{"compound": "hexagonal YAuSn", "space_group": "P6₃mc", "method": "r2SCAN meta-GGA", "isochoric heat capacity (50 K) [J/(mol K)]": 34.8, "isochoric heat capacity (100 K) [J/(mol K)]": 58.8, "isochoric heat capacity (200 K) [J/(mol K)]": 70.2, "isochoric heat capacity (298 K) [J/(mol K)]": 72.6, "isochoric heat capacity (600 K) [J/(mol K)]": 74.4, "isochoric heat capacity (1000 K) [J/(mol K)]": 74.7}
{"compound": "orthorhombic LaPS", "space_group": "Pnma", "method": "r2SCAN meta-GGA", "isochoric heat capacity (50 K) [J/(mol K)]": 16.8, "isochoric heat capacity (100 K) [J/(mol K)]": 41.1, "isochoric heat capacity (200 K) [J/(mol K)]": 61.8, "isochoric heat capacity (298 K) [J/(mol K)]": 68.4, "isochoric heat capacity (600 K) [J/(mol K)]": 73.2, "isochoric heat capacity (1000 K) [J/(mol K)]": 74.1}
{"compound": "rhombohedral CoGa₂TiO₆", "space_group": "R3", "method": "r2SCAN+U", "isochoric heat capacity (50 K) [J/(mol K)]": 18, "isochoric heat capacity (100 K) [J/(mol K)]": 66, "isochoric heat capacity (200 K) [J/(mol K)]": 145, "isochoric heat capacity (298 K) [J/(mol K)]": 188, "isochoric heat capacity (600 K) [J/(mol K)]": 231, "isochoric heat capacity (1000 K) [J/(mol K)]": 242}
{"compound": "Ba2Sc2O5", "space_group": "P4/mmm", "method": "r2SCAN meta-GGA", "isochoric heat capacity (50 K) [J/(mol K)]": 42.3, "isochoric heat capacity (100 K) [J/(mol K)]": 94.5, "isochoric heat capacity (200 K) [J/(mol K)]": 159.3, "isochoric heat capacity (298 K) [J/(mol K)]": 187.2, "isochoric heat capacity (600 K) [J/(mol K)]": 213.3, "isochoric heat capacity (1000 K) [J/(mol K)]": 220.5}
{"compound": "rhombohedral MgNiF₆", "space_group": "R3̄", "method": "r2SCAN+U", "isochoric heat capacity (50 K) [J/(mol K)]": 20.8, "isochoric heat capacity (100 K) [J/(mol K)]": 61.6, "isochoric heat capacity (200 K) [J/(mol K)]": 123.2, "isochoric heat capacity (298 K) [J/(mol K)]": 154.4, "isochoric heat capacity (600 K) [J/(mol K)]": 185.6, "isochoric heat capacity (1000 K) [J/(mol K)]": 194.4}
{"compound": "tetragonal Ca₄ZnO₅", "space_group": "I4", "method": "r2SCAN meta-GGA", "isochoric heat capacity (50 K) [J/(mol K)]": 27, "isochoric heat capacity (100 K) [J/(mol K)]": 89, "isochoric heat capacity (200 K) [J/(mol K)]": 175, "isochoric heat capacity (298 K) [J/(mol K)]": 210, "isochoric heat capacity (600 K) [J/(mol K)]": 238, "isochoric heat capacity (1000 K) [J/(mol K)]": 245}
{"compound": "orthorhombic BaCaMgAsP", "space_group": "Cmc2₁", "method": "r2SCAN+rVV10", "isochoric heat capacity (50 K) [J/(mol K)]": 36.0, "isochoric heat capacity (100 K) [J/(mol K)]": 77.5, "isochoric heat capacity (200 K) [J/(mol K)]": 108.0, "isochoric heat capacity (298 K) [J/(mol K)]": 116.5, "isochoric heat capacity (600 K) [J/(mol K)]": 122.5, "isochoric heat capacity (1000 K) [J/(mol K)]": 124.0}
{"compound": "MnB4", "space_group": "Pnnm", "method": "r2SCAN meta-GGA", "isochoric heat capacity (50 K) [J/(mol K)]": 1.0, "isochoric heat capacity (100 K) [J/(mol K)]": 10.0, "isochoric heat capacity (200 K) [J/(mol K)]": 41.5, "isochoric heat capacity (298 K) [J/(mol K)]": 69.0, "isochoric heat capacity (600 K) [J/(mol K)]": 105.0, "isochoric heat capacity (1000 K) [J/(mol K)]": 117.0}
{"compound": "tetragonal CO₂", "space_group": "P4₂/mnm", "method": "r2SCAN+rVV10", "isochoric heat capacity (50 K) [J/(mol K)]": 20.7, "isochoric heat capacity (100 K) [J/(mol K)]": 34.2, "isochoric heat capacity (200 K) [J/(mol K)]": 42.9, "isochoric heat capacity (298 K) [J/(mol K)]": 48.9, "isochoric heat capacity (600 K) [J/(mol K)]": 59.4, "isochoric heat capacity (1000 K) [J/(mol K)]": 66.3}
{"compound": "hexagonal RbNiBr₃", "space_group": "P6₃/mmc", "method": "r2SCAN+U+rVV10", "isochoric heat capacity (50 K) [J/(mol K)]": 65.5, "isochoric heat capacity (100 K) [J/(mol K)]": 101.0, "isochoric heat capacity (200 K) [J/(mol K)]": 117.5, "isochoric heat capacity (298 K) [J/(mol K)]": 121.5, "isochoric heat capacity (600 K) [J/(mol K)]": 124.0, "isochoric heat capacity (1000 K) [J/(mol K)]": 124.5}
{"compound": "monoclinic ZnCr₂O₆", "space_group": "C2/m", "method": "r2SCAN+U", "isochoric heat capacity (50 K) [J/(mol K)]": 27.9, "isochoric heat capacity (100 K) [J/(mol K)]": 71.1, "isochoric heat capacity (200 K) [J/(mol K)]": 129.6, "isochoric heat capacity (298 K) [J/(mol K)]": 162.9, "isochoric heat capacity (600 K) [J/(mol K)]": 202.5, "isochoric heat capacity (1000 K) [J/(mol K)]": 216.0}
{"compound": "alpha-YSF", "space_group": "P4/nmm", "method": "r2SCAN meta-GGA", "isochoric heat capacity (50 K) [J/(mol K)]": 10.2, "isochoric heat capacity (100 K) [J/(mol K)]": 34.2, "isochoric heat capacity (200 K) [J/(mol K)]": 59.1, "isochoric heat capacity (298 K) [J/(mol K)]": 66.9, "isochoric heat capacity (600 K) [J/(mol K)]": 72.6, "isochoric heat capacity (1000 K) [J/(mol K)]": 74.1}
{"compound": "Sm2(CN2)3", "space_group": "C2/m", "method": "r2SCAN meta-GGA", "isochoric heat capacity (50 K) [J/(mol K)]": 31, "isochoric heat capacity (100 K) [J/(mol K)]": 84, "isochoric heat capacity (200 K) [J/(mol K)]": 147, "isochoric heat capacity (298 K) [J/(mol K)]": 180, "isochoric heat capacity (600 K) [J/(mol K)]": 226, "isochoric heat capacity (1000 K) [J/(mol K)]": 250}
{"compound": "cubic ordered Mg₀.₂₅Cd₀.₇₅Te", "space_group": "P4̄3m", "method": "r2SCAN+rVV10", "isochoric heat capacity (50 K) [J/(mol K)]": 24.6, "isochoric heat capacity (100 K) [J/(mol K)]": 38.6, "isochoric heat capacity (200 K) [J/(mol K)]": 46.4, "isochoric heat capacity (298 K) [J/(mol K)]": 48.2, "isochoric heat capacity (600 K) [J/(mol K)]": 49.4, "isochoric heat capacity (1000 K) [J/(mol K)]": 49.8}
{"compound": "orthorhombic Ca₂MoO₄", "space_group": "Pbca", "method": "r2SCAN+U", "isochoric heat capacity (50 K) [J/(mol K)]": 16.1, "isochoric heat capacity (100 K) [J/(mol K)]": 56.0, "isochoric heat capacity (200 K) [J/(mol K)]": 112.7, "isochoric heat capacity (298 K) [J/(mol K)]": 139.3, "isochoric heat capacity (600 K) [J/(mol K)]": 164.5, "isochoric heat capacity (1000 K) [J/(mol K)]": 170.8}
{"compound": "trigonal Ba₃MgTaNbO₉", "space_group": "P3m1", "method": "r2SCAN meta-GGA", "isochoric heat capacity (50 K) [J/(mol K)]": 58, "isochoric heat capacity (100 K) [J/(mol K)]": 144, "isochoric heat capacity (200 K) [J/(mol K)]": 252, "isochoric heat capacity (298 K) [J/(mol K)]": 303, "isochoric heat capacity (600 K) [J/(mol K)]": 352, "isochoric heat capacity (1000 K) [J/(mol K)]": 366}
{"compound": "hexagonal ScCuSi", "space_group": "P6̄2m", "method": "r2SCAN meta-GGA", "isochoric heat capacity (50 K) [J/(mol K)]": 12.0, "isochoric heat capacity (100 K) [J/(mol K)]": 36.3, "isochoric heat capacity (200 K) [J/(mol K)]": 59.7, "isochoric heat capacity (298 K) [J/(mol K)]": 67.2, "isochoric heat capacity (600 K) [J/(mol K)]": 72.9, "isochoric heat capacity (1000 K) [J/(mol K)]": 74.1}
{"compound": "orthorhombic CaBi₂Ta₂O₉", "method": "r2SCAN meta-GGA", "isochoric heat capacity (50 K) [J/(mol K)]": 57, "isochoric heat capacity (100 K) [J/(mol K)]": 132, "isochoric heat capacity (200 K) [J/(mol K)]": 230, "isochoric heat capacity (298 K) [J/(mol K)]": 277, "isochoric heat capacity (600 K) [J/(mol K)]": 326, "isochoric heat capacity (1000 K) [J/(mol K)]": 340}
{"compound": "monoclinic Cd₃AsI₂Br", "space_group": "Pm", "method": "r2SCAN+rVV10", "isochoric heat capacity (50 K) [J/(mol K)]": 102.2, "isochoric heat capacity (100 K) [J/(mol K)]": 142.8, "isochoric heat capacity (200 K) [J/(mol K)]": 164.5, "isochoric heat capacity (298 K) [J/(mol K)]": 170.1, "isochoric heat capacity (600 K) [J/(mol K)]": 173.6, "isochoric heat capacity (1000 K) [J/(mol K)]": 174.3}
{"compound": "Heusler Co₂HfAl", "method": "r2SCAN meta-GGA", "isochoric heat capacity (50 K) [J/(mol K)]": 15.6, "isochoric heat capacity (100 K) [J/(mol K)]": 50.0, "isochoric heat capacity (200 K) [J/(mol K)]": 81.6, "isochoric heat capacity (298 K) [J/(mol K)]": 90.8, "isochoric heat capacity (600 K) [J/(mol K)]": 97.6, "isochoric heat capacity (1000 K) [J/(mol K)]": 98.8}
{"compound": "Na2BeSe2", "space_group": "Ibam", "method": "r2SCAN meta-GGA", "isochoric heat capacity (50 K) [J/(mol K)]": 37.0, "isochoric heat capacity (100 K) [J/(mol K)]": 75.5, "isochoric heat capacity (200 K) [J/(mol K)]": 103.5, "isochoric heat capacity (298 K) [J/(mol K)]": 113.5, "isochoric heat capacity (600 K) [J/(mol K)]": 121.5, "isochoric heat capacity (1000 K) [J/(mol K)]": 123.5}
{"compound": "MgAl2TeSe3", "space_group": "P1", "method": "r2SCAN+rVV10", "isochoric heat capacity (50 K) [J/(mol K)]": 53.9, "isochoric heat capacity (100 K) [J/(mol K)]": 98.7, "isochoric heat capacity (200 K) [J/(mol K)]": 143.5, "isochoric heat capacity (298 K) [J/(mol K)]": 158.9, "isochoric heat capacity (600 K) [J/(mol K)]": 170.1, "isochoric heat capacity (1000 K) [J/(mol K)]": 172.9}
{"compound": "monoclinic KTbGeS₄", "space_group": "P2₁", "method": "r2SCAN+rVV10", "isochoric heat capacity (50 K) [J/(mol K)]": 51.1, "isochoric heat capacity (100 K) [J/(mol K)]": 100.8, "isochoric heat capacity (200 K) [J/(mol K)]": 144.2, "isochoric heat capacity (298 K) [J/(mol K)]": 158.9, "isochoric heat capacity (600 K) [J/(mol K)]": 170.1, "isochoric heat capacity (1000 K) [J/(mol K)]": 172.9}
{"compound": "Ba5Y8Zn4O21", "space_group": "I4/m", "method": "r2SCAN meta-GGA", "isochoric heat capacity (50 K) [J/(mol K)]": 148, "isochoric heat capacity (100 K) [J/(mol K)]": 384, "isochoric heat capacity (200 K) [J/(mol K)]": 676, "isochoric heat capacity (298 K) [J/(mol K)]": 798, "isochoric heat capacity (600 K) [J/(mol K)]": 904, "isochoric heat capacity (1000 K) [J/(mol K)]": 931}